## Nb$_{2}$CaSrO$_{6}$ (P4/mmm)
MACE-MPA-0 (machine-learned potential) results
conventional cell volume (10 atoms): 133.7 Å³

## Ni$_{2}$Cu$_{6}$Ta (C2/m)
PBEsol results
conventional cell volume (Z = 2): 212.8 Å³

## CrSrTeO$_{6}$ (C2)
r2SCAN+U results
conventional cell volume: 244.8 Å³
number of formula units Z: 2

## CuAu8Sn2 (Immm)
r²SCAN results
conventional cell volume (22 atoms): 416.7 Å³

## Pt$_{5}$AgTa$_{2}$ (P4/mmm)
PBEsol results
conventional cell volume (Z = 1): 123.8 Å³

## LiAg3In2Cl6 (C2)
PBEsol results
conventional cell volume: 567.6 Å³
number of formula units Z: 2

## Ga$_{3}$Ta$_{2}$Sc$_{4}$N$_{3}$ (C2/c)
r²SCAN results
conventional cell volume (Z = 4): 717.1 Å³

## W$_{5}$Ta$_{2}$Al (Pm)
HSE06 results
conventional cell volume (Z = 1): 129.6 Å³

## TiZrHf$_{2}$Se$_{8}$ (P3m1)
r2SCAN+D3(BJ) results
conventional cell volume (12 atoms): 293.7 Å³
volume per atom: 24.48 Å³

## lithium scandium tetrafluoride (P2/c)
r²SCAN results
conventional cell volume: 134.3 Å³
number of formula units Z: 2
volume per atom: 11.19 Å³

## AgCu$_{2}$W (P4/mmm)
HSE06 results
conventional cell volume: 57.07 Å³
number of formula units Z: 1

## LaLuZrGa2 (F222)
PET-OMAD-S (machine-learned potential) results
conventional cell volume (Z = 4): 482.2 Å³
volume per atom: 24.11 Å³

## Cu$_{6}$TaTi$_{2}$ (P6/mmm)
PBEsol results
conventional cell volume (9 atoms): 116.7 Å³
volume per atom: 12.96 Å³

## Cd4As2Br3 (Pa-3)
r2SCAN+rVV10 results
conventional cell volume: 2010 Å³
number of formula units Z: 8

## PtMo (P4/mmm)
vdW-DF2 results
conventional cell volume (2 atoms): 33.38 Å³

## CoCaP$_{4}$O$_{12}$ (C2/c)
r2SCAN+U results
conventional cell volume: 927.4 Å³
number of atoms in the cell: 72